Computed values

| Crystal | Symmetry | Case | Theory | Remark | Result |
|---|---|---|---|---|---|
| InMnGaF6 | P312 | +1.5% biaxial strain in the (0001) plane | evGW0@r2SCAN | - | calculated VBM–CBM gap 6.9 eV |
| NbW₂TiC₄ | Cmm2 | - | PBEsol | - | lowest ω_opt(Γ) (< 0 if imaginary) 153.9 cm⁻¹; electron-phonon coupling constant λ 0.966; mean free path of electrons at 300 K 2.026 nm |
| Sn₃S₄Se₂ | C2/m | -4.5% [010] uniaxial strain, lateral dimensions fixed | r2SCAN+D3(BJ) | - | lowest ω_opt(Γ) (< 0 if imaginary) 51.76 cm⁻¹ |
| AuCa | Cmcm | - | r2SCAN | - | lowest ω_opt(Γ) (< 0 if imaginary) 42.41 cm⁻¹ |
| La₆Rh₂₀P₁₃ | P3̄ | - | r2SCAN | - | formation enthalpy -1.1 eV atom⁻¹ |
| BaMg₆Tl₂ | P4/mmm | - | r2SCAN | - | position of the reflectivity dip 500 nm; reflectivity at the dip wavelength 66 % |
| Ca₂AlNbO₆ | C2/m | - | r2SCAN | - | energy above the hull (EAH) 9 meV/atom; cohesive energy 6.40 eV atom⁻¹; theoretical density 4.43 g cm⁻³ |
| Pm-3m NdZn(100) on F-43m GaP(100) | - | - | r2SCAN+rVV10 with HSE06 band edges | this method failed a lab check: a barrier's change between two metals on one substrate; 4f levels left out | n-type SBH 1.15 eV; p-type SBH 1.06 eV |
| YTlGeBr6 | P312 | - | SevenNet-l3i5 (machine-learned potential) | - | average volume per atom 38 Å^3/atom |
| Ti5AuSb3 | P63/mcm | - | r2SCAN | - | CIELAB lightness 72; CIELAB a* 2; b* value 5; C* 6 |
| C₁₆H₁₁ClN₂O₄ | P1̄ | - | r2SCAN+rVV10 | - | V_zz(Cl) 36.1 ×10²¹ V/m²; Cl quadrupolar asymmetry parameter η_Q 0.26; absolute value of the nuclear quadrupole coupling constant of chlorine 71.4 MHz; Cl NQR frequency ν_NQR (highest line) 36.1 MHz |
| SrCaCoN₂ | C2/m | - | r2SCAN | - | calculated VBM–CBM gap 0.6 eV |
| Tb₄OsCl₄ | C2/c | 189Os Mössbauer resonance | r2SCAN+rVV10 | - | Os IS (vs. 189Ir source) -1.59 mm/s |
| amorphous W38N37Ti25 | - | - | r2SCAN | a learned potential made the glass | density (d) 11.467 g cm⁻³; mean number of nearest neighbours 9.530; average bond length 2.591 angstrom; formation energy per atom -0.591 eV atom⁻¹ |
| YCl₂F | Immm | - | r2SCAN+rVV10 shifted to the HSE06 gap | - | a-axis refractive index at 589 nm 1.78; RI at 589 nm (along b) 1.61; refractive index n in the crystallographic c direction at λ = 589 nm 1.72 |
| Ti₂MnGe₂ | P4/mbm | - | r2SCAN | - | μ_0M_s 0.33 T; spin polarization at the Fermi level 4 % |
| Mo2O3 | R-3c | - | r2SCAN+U | - | electron effective mass for density of states calculations 5.8 m0; 300 K effective density of conduction-band states N_C 3.5e+20 cm⁻³; energy of the next same-spin conduction band above the lowest conduction band 0.00 eV; hole effective mass 3.5 m0; effective hole mass for density of states calculations 11 m0; N_v at 300 K 9.3e+20 cm⁻³ |
| EuHPO₄ | P2₁/c | - | r2SCAN | - | magnetic moment 1.0 μ_B/atom |
| alpha-gallium(III) nitride | - | Fᵢ–Fᵢ complex | r2SCAN | the host may rearrange around F_i–F_i(+1) | transition level ε(+1/-1) measured from the VBM 1.06 eV |
| La2Rh2Zn | C2/c | - | r2SCAN with the coupling to phonons | - | Sommerfeld coefficient γ (r2SCAN, SOC-corrected where applicable) 9.68 mJ/(mol K²) |
| Sr₂AcBiO₆ | P2₁/c | - | r2SCAN | - | hole effective mass at 5 degrees from the direction perpendicular to the ab plane 0.93 m0; hole band mass in a direction inclined at 5° to [100] 3.8 m0; hole effective mass along the b axis 3.9 m0 |
| RbNa(NH2)2 | Pnma | - | r2SCAN+rVV10 | - | vibrational free energy at 50 K 168 meV/atom; vibrational free energy at 100 K 165 meV/atom; vibrational free energy at 200 K 154 meV/atom; vibrational free energy at 298 K 137 meV/atom; vibrational free energy at 600 K 54 meV/atom; vibrational free energy at 1000 K -101 meV/atom |
| SnO2 | - | Ca migration by the interstitial mechanism, rutile, charge +2 | CCSD(T) embedded in RPA+ | this method missed its lab check | migration energy along the [0 0 1] direction 0.26 eV |
| ordered Sr₂Ge₀.₅Si₀.₅ | R3̄m | - | r2SCAN | - | distance between the nearest strontium and silicon atoms 3.30 angstrom; distance between the nearest strontium and germanium atoms 3.31 angstrom |
| La2AgGa3 | Fmmm | - | r2SCAN | - | interband ε_2 at 0.5 eV 60; interband ε_2 at 0.75 eV 35; interband ε_2 at 1 eV 22; interband ε_2 at 1.25 eV 23; interband ε_2 at 1.5 eV 19; interband ε_2 at 2 eV 15 |
| cubic Ba₂MgWO₆(111) covered by H-phase Ti₂AlN(0001) | - | - | r2SCAN+rVV10 | this method failed a lab check: work of separation | interfacial work of separation 1.54 J/m2 |
| Ca₃SnTe₄ | Cmmm | - | r2SCAN+rVV10 | - | energy above the hull (EAH) 29 meV/atom; cohesive energy 4.00 eV atom⁻¹; theoretical density 4.83 g cm⁻³; formation energy E_f calculated with spin–orbit coupling (SOC) -1.476 eV atom⁻¹ |
| RhPd₈ | I4/mmm | +2.25% (001) biaxial strain | SCAN+rVV10 | - | average DOS within approximately ±0.2 eV of the Fermi level 2.058 states/eV per atom |
| RbLiGd2S4 | Cmcm | - | r2SCAN | - | calculated VBM–CBM gap 2.3 eV |
| Ru₃Co₄Ge₂Si₂ | P3m1 | Mn_Ru center (7-fold site), on 1 of 9 sublattice sites | PBEsol | - | average DOS within approximately ±0.4 eV of the Fermi level 1.005 states/eV per atom; near-E_F spin polarization -5.27 %; total magnetic moment per cell 4.259 μ_B; highest spin moment of any atom 1.708 μ_B |
| ordered AlP₀.₂As₀.₈ | Imm2 | - | PBEsol | - | isotropic aggregate V_P 6.112 km s⁻¹; transverse wave speed c_T in a polycrystalline solid 3.431 km s⁻¹; Debye temperature from elastic wave velocities 403.6 K |
| Sr₂AlUS₆ | P2₁/c | - | r2SCAN | - | absolute value of the nuclear quadrupole coupling constant of aluminum 1.66 MHz; Al NQR frequency ν_NQR (highest line) 0.479 MHz |